Simulation summary

At the r2SCAN+rVV10 level, the (010) surface plane of MgAl2SiN4 (space group #31) shows a surface formation energy of 2.3 J/m2. At the HSE06 + SOC level, electrons in CuCd2GaS4 (space group Cm) shows a thermoelectric power (TEP) at 600 K with doping of 1e+18 per cubic centimetre of -377 μV K⁻¹, a thermoelectric power (TEP) at 600 K with doping of 1e+19 per cubic centimetre of -191 μV K⁻¹ and a thermoelectric power (TEP) at 600 K with doping of 1e+20 per cubic centimetre of -66 μV K⁻¹. According to r²SCAN, Sc4NbCo5 (space group #123) (remark: metallic, and in good metals electrons carry most of the heat) has a Pugh ratio (K/G) of 1.69, a longitudinal sound velocity of 5.77 km/s, a shear sound velocity of 3.32 km/s, an average speed of sound of 3.69 km/s, a TD of 441 K and a minimum phonon thermal conductivity of 1.1 W/m·K. According to r2SCAN+rVV10, the (011) surface plane of CsDyCdTe3 (space group #63) (Cd-terminated, with Te beneath) has a surface formation energy of 0.4 J/m2. At the LDA level, Sr3CaAu6Ag2 (space group #22) (2 GPa) shows a density of states within about 0.4 eV of the Fermi energy of 0.342 states/eV per atom. According to r²SCAN, ordered Mg0.125Zn0.875O (space group #156) has a calculated smallest valence-to-conduction band gap at the same k-point of 1.542 eV. According to r²SCAN, KTeF5 (space group #57) has a band center of the strongest IR absorption of 479 cm⁻¹, an intensity of the strongest IR band of 422 km/mol, a total intensity of the IR-active modes of 1458 km/mol and a maximum polar LO phonon wavenumber of 630 cm⁻¹. According to r²SCAN, SrMg2Ir (space group #63) has a width of the energy range where the principal components of Re ε differ in sign of 0.00 eV and an average interband dielectric loss factor ε″ over the 800–2500 nm band of 27. At the r²SCAN level, Ba2Pt4ZnGa3 (space group #115) shows an unscreened Drude plasma energy of 4.73 eV, a minimum unscreened plasma energy over polarizations of 3.31 eV, a lowest plasmon energy ħω_pl of 11.98 eV, a plasmonic quality factor −ε1/ε2 at 633 nm of 0.41, a solar absorptance αs (opaque) of 38 % and a daylight transmission at 10 nm thickness of 35 %. At the r2SCAN+rVV10 level, CuAu2TiSe4 (space group #147) shows a max. atomic moment of 0.05 μ_B, a saturation magnetization of 0.01 T and a Fermi-level spin polarization magnitude of 8 %. At the r2SCAN+U level, UZr2F11 (space group #72) shows an E above hull of 13 meV atom⁻¹ and a crystal density of 4.76 g cm⁻³. According to r2SCAN+U, NiGeF6 (space group #148) (evaluated at temperature T = 600 K) has an a-axis lattice thermal conductivity of 3.8 W/m·K, a LTC along the b-axis of 3.8 W/m·K and a lattice thermal conductivity along the c axis of 5.1 W/m·K.